First-principles data

BiInNi2Ti2 (I-42d, #122) by DFT (r2SCAN) => longitudinal e_max 1.01 C/m², effective d33 along the optimum direction 8.5 pC/N, max. shear d coefficient 14.8 pC/N, magnitude of the hydrostatic piezoelectric coefficient dh 0.0 pC/N, largest longitudinal open-circuit electric field per unit uniaxial stress 29.3 mV m/N, largest squared thickness coupling factor 1.8 %
PbBaBr4 (P4/mmm, #123) by r²SCAN+rVV10 => energy above the convex hull 44 meV/atom, atomization energy per atom 3.64 eV atom⁻¹, density 5.26 g/cm^3, formation enthalpy with spin-orbit coupling -1.708 eV atom⁻¹
Bi2Pd2Sr(101) surface (P4/nmm, #129), top layer Sr, then PdBi by r²SCAN+rVV10 => E_surf 0.90 J/m2
Y3Ba2Ge4 (Pnma, #62) by DFT (r2SCAN) => ΔHf -0.85 eV atom⁻¹
AlCo2U2(100) surface (P4/mbm, #127), top layer Al, then Co by DFT (r2SCAN) => workfunction 4.11 eV
ErTeF (P4/nmm) by PBEsol+U => N(E) within ~0.2 eV of EF 1.554 states/eV per atom, spin polarization near the Fermi level -71.28 %, maximum local spin moment 2.298 μ_B
AlGa2As3 (I-4m2, #119) by DFT (r2SCAN) => lattice constant a 4.014 Å, unit-cell parameter c 16.98 Å, density 4.749 g/cm^3, nearest-neighbor distance averaged over all atoms 2.454 Å, shortest bond length from As to its first coordination sphere 2.453 Å, longest As–neighbour distance in the first coordination sphere 2.459 Å
SrV2O(PO4)2 (Pnma) by r²SCAN+U => square root of the a-axis mean-square displacement of Sr at 298 K 0.085 Å, rms displacement of Sr along the b axis at 298 K 0.078 Å, root mean square atomic displacement (Sr, ∥ c, 298 K) 0.125 Å, square root of the a-axis mean-square displacement of V at 298 K 0.066 Å, rms displacement of V along the b axis at 298 K 0.063 Å, root mean square atomic displacement (V, ∥ c, 298 K) 0.076 Å
V6SiSb (Pm-3, #200) by DFT (r2SCAN) => ⟨q_Bader⟩(V) 0.46 e, ⟨q_Bader⟩(Si) -1.35 e, ⟨q_Bader⟩(Sb) -1.43 e
Hg4Ti4C3 (P-3m1, #164) by DFT (r2SCAN) => ΔHf -0.60 eV atom⁻¹
Cu2Sr5N4 (P4/ncc, #130) by DFT (r2SCAN) => V/N 21.1 A^3/atom
AgCa2Ge (P4/mmm, #123) by DFT (r2SCAN) => Ca 3d partial density of states at the Fermi level per eV per Ca atom 0.28, Ag 4d partial density of states at the Fermi level per eV per Ag atom 0.018, Ge 4s partial density of states at the Fermi level per eV per Ge atom 0.031, Ge 4p partial density of states at the Fermi level per eV per Ge atom 0.39